Calculated properties

compound	space group	method	remark	result
In3Pt3Zr2Hf	Amm2, orthorhombic	BEEF-vdW	-	unit-cell volume (18 atoms) 357.9 Å³
germanium oxide	P21/c, monoclinic	rev-vdW-DF2	-	cell volume 1263 Å³; number of atoms in the cell 72
GeSi5C2	P3m1, trigonal	DFT-LDA	-	unit cell volume 115.4 Å³; number of formula units Z 1
RuPt	R-3m, rhombohedral	r2SCAN meta-GGA	-	unit-cell volume (hexagonal axes) 86.26 Å³; number of atoms in the cell 6
SnSr2	Pnma, orthorhombic	HSE06 hybrid DFT	-	conventional cell volume 461.2 Å³; number of atoms in the cell 12
ZnCdGe2O6	C2/c, monoclinic	DFT (PBEsol)	-	volume of the unit cell 522.9 Å³; number of formula units Z 4
Ir6MnTi5	P2/m, monoclinic	r2SCAN meta-GGA	not the ground state	cell volume (12 atoms) 177.0 Å³; volume per atom 14.75 Å³
CuYSe2	R-3m, rhombohedral	r2SCAN meta-GGA	-	unit cell volume (hexagonal axes) 347.8 Å³; number of formula units Z 3
bismuth(III) fluoride	P63/mmc, hexagonal	DFT (PBE)	-	cell volume V (Z = 2) 107.1 Å³
LAH	P21/c, monoclinic	r2SCAN+rVV10	-	conventional cell volume (Z = 2) 100.4 Å³
NbS	P-6m2	r2SCAN meta-GGA	-	cell volume V (Z = 1) 31.19 Å³
Ni3BaP2	C2/m, monoclinic	SevenNet-0 (machine-learned potential)	-	unit cell volume (24 atoms) 411.1 Å³; volume per atom 17.13 Å³
CdBa4O5	I4/mmm, tetragonal	DFT (PBEsol)	-	unit-cell volume (Z = 2) 390.8 Å³
CaKAs	P4/nmm, tetragonal	r2SCAN meta-GGA	-	unit-cell volume (6 atoms) 199.9 Å³
Hf5O2N5	C2/m, monoclinic	r2SCAN meta-GGA	-	unit-cell volume 278.6 Å³; number of atoms in the cell 24; volume per atom 11.61 Å³
CrB-type YGe	-	SevenNet-l3i5 (machine-learned potential)	-	volume of the conventional unit cell 183.9 Å³; number of atoms in the cell 8; volume per atom 22.99 Å³
dinickel germanide	P21/m, monoclinic	r2SCAN meta-GGA	-	unit cell volume (Z = 2) 71.88 Å³
HgAgOI	P21/c, monoclinic	r2SCAN+rVV10	-	unit cell volume 373.4 Å³; number of atoms in the cell 16
Sr2KSi2PN6	P21/c, monoclinic	r2SCAN meta-GGA	-	unit cell volume (48 atoms) 668.2 Å³
MnCrSr3O7	Aea2, orthorhombic	PBE+U	-	unit cell volume (48 atoms) 606.7 Å³; volume per atom 12.64 Å³
AuPt2Pd3	P4/mmm, tetragonal	r2SCAN meta-GGA	-	conventional cell volume 92.64 Å³; number of atoms in the cell 6
Ru6WTa5	Immm, orthorhombic	HSE06 hybrid DFT	-	conventional cell volume 371.0 Å³; number of formula units Z 2
BiLaNa2Te4	P2/m, monoclinic	DFT (PBEsol)	-	unit cell volume 262.5 Å³; number of formula units Z 1
LuAlO3	R-3c, rhombohedral	r2SCAN meta-GGA	-	volume of the unit cell (hexagonal axes) 383.0 Å³; number of formula units Z 6; volume per atom 12.77 Å³